First-principles data

1. InHfTaO6 in P-1, no. 2: DFT (PBE) unit cell volume (Z = 2) 227.5 Å³, volume per atom 12.64 Å³
2. CaTm2Te4 in P2/m, no. 10: r²SCAN+rVV10 unit cell volume (Z = 1) 232.6 Å³, volume per atom 33.23 Å³
3. cobalt dioxide (CoO2) in Cm, no. 8: r²SCAN+U+rVV10 unit cell volume (48 atoms) 473.3 Å³, volume per atom 9.860 Å³
4. Al2CTe in P-4m2, no. 115: DFT (r2SCAN) unit cell volume 75.17 Å³, number of formula units Z 1, volume per atom 18.79 Å³